| Formula | Space group | System | measured | Method | Remark | Result |
|---|---|---|---|---|---|---|
| C11H9F2N5OS | P-1 | - | - | r²SCAN+rVV10 | - | electric field gradient Vzz at O -13.7 ×10²¹ V/m²; electric field gradient asymmetry η at the oxygen nucleus 0.40; magnitude of CQ(O) 8.50 MHz; maximum oxygen nuclear quadrupole resonance (NQR) frequency 2.48 MHz; electric field gradient Vzz at S 20.2 ×10²¹ V/m²; electric field gradient asymmetry η at the sulfur nucleus 0.76 |
| orthorhombic Ge2ON2 | Imm2 | - | - | r²SCAN shifted to the HSE06 gap | - | threshold energy for direct absorption of 1 per micrometer 4.66 eV; calculated optical absorption onset relative to Eg 0.41 eV; threshold energy for direct absorption of 10 per micrometer 5.45 eV; absorption coefficient at 589 nm from direct transitions 0.00 per μm; ideal PCE at 0.5 μm absorber thickness (direct transitions only) 0.0 % |
| tetragonal Ga6NbHf | P4/mmm | - | - | r2SCAN | - | per-atom electron population of the occupied Ga(4p) states 2.0; EF-referenced center of mass of the occupied Ga 4p partial DOS -4.09 eV |
| ZrTi3C2S2 | P3m1 | - | - | r2SCAN | - | mean Zr Bader volume 12.3 Å³; mean Ti Bader volume 8.8 Å³; mean C Bader volume 13.9 Å³; mean S Bader volume 19.7 Å³ |
| tetragonal Nb2HfYGe2 | P4mm | - | - | r2SCAN | - | phonon-limited basal-plane resistivity at 300 K 37.20 μΩ-cm; c-axis resistivity due to electron-phonon scattering at 300 K 46.24 μΩ-cm; dimensionless electron–phonon coupling λel-ph 0.411; average distance an electron travels between collisions at 300 K 4.292 nm |
| tetragonal Al5WNbTi | P4/mmm | Ga_Al center (next to 6 Al, 2 Nb, 2 Ti and 2 W), 1 in 20 | - | PET-OMat-S (machine-learned potential) | - | substitutional energy 0.11 eV |
| triclinic C24H30O18P6Tb2 | P-1 | - | - | r²SCAN+rVV10 | - | per-atom electron population of the occupied Tb(5d) states 1.1; barycentre of the filled part of the Tb 5d band referenced to the valence band edge Ev -4.33 eV; per-atom electron population of the occupied H(1s) states 0.6; barycentre of the filled part of the H 1s band referenced to the valence band edge Ev -5.74 eV; per-atom electron population of the occupied C(2p) states 3.0; barycentre of the filled part of the C 2p band referenced to the valence band edge Ev -4.46 eV |
| trigonal BeS | P-3m1 | -2% biaxial strain in the (0001) plane | unstrained BeS (cubic, F-43m): density 2.36 g/cm³ (298 K) | HSE06+D3 | - | unit-cell edge length a 3.374 Å; cell parameter along the c axis 6.172 Å; density 2.241 g/cm³; mean NN distance 2.047 Å; shortest Be–neighbor distance in the first coordination shell 2.047 Å; distance from beryllium to the furthest atom in its first coordination sphere 2.186 Å |
| AlCrF6 | R-3 | - | - | HSE06 | - | calculated bandgap energy 5.62 eV |
| triclinic Ca(HSeO3)2·H2O | P-1 | - | - | r2SCAN | - | upper limit of the phonon spectrum 3493 1/cm; ωLO,max at Γ 3493 1/cm; first moment of the normalized phonon density of states 725 1/cm; Debye temperature θD from the average phonon frequency 1392 K; largest gap in the vibrational density of states (VDOS) 751 1/cm; vibrational zero-point energy 134.9 meV atom⁻¹ |
| rutile MnF2 | P42/mnm | - | shear modulus 31.65 GPa (rutile, 300 K, Hill average of single-crystal constants, pulse ultrasonic), Poisson's ratio 0.341 (rutile, 300 K, Hill average of single-crystal constants, pulse ultrasonic), C11 102.4 GPa (rutile, single crystal, 300 K, ultrasonic velocity), C12 78 GPa (rutile, single crystal, resonance frequency), C13 72.6 GPa (single crystal, 200 K, ultrasonic velocity) | revPBE | - | isotropic shear modulus 26.5 GPa; polycrystalline elastic modulus E 71.1 GPa; polycrystalline Poisson's ratio ν 0.340; C11 87.0 GPa; C12 62.8 GPa; C13 60.6 GPa |
| Zn0.375Cd0.625Te | P63mc | random alloy | - | HSE06 | - | calculated bandgap energy 1.81 eV |
| trigonal ZnMgO2 | P3m1 | V_Zn center | - | r²SCAN with HSE06 band edges | further charges may be stable | number of unpaired electrons in the +2 charge state 2; number of unpaired electrons in the -1 charge state 1; number of unpaired electrons in the -2 charge state 0.00 |
| Pt(111)/TiRu(111) | - | - | - | r²SCAN+rVV10 | - | ideal work of separation 5.51 J m⁻²; shortest interatomic distance across the interface 2.47 Å; contact potential difference Φ(Pt) − Φ(TiRu) 2.29 eV |
| orthorhombic NiTeO3 | Pnma | - | - | r²SCANh | - | calculated lowest direct bandgap 3.57 eV; density 6.72 g/cm³; formation energy with respect to competing phases 49 meV atom⁻¹ |
| IrRh | Pmmn | (110) surface, 4.4 Å film | - | PBEsol | - | work function φ 5.44 eV |